Simulation summary

According to r²SCAN+rVV10 with HSE06 band edges, cubic zinc sulfide (100) grown on orthorhombic barium iodide (100) has a valence band discontinuity ΔE_v (positive if higher in the film) of 0.396 eV and a conduction band discontinuity ΔE_c (positive if higher in the film) of -0.0965 eV.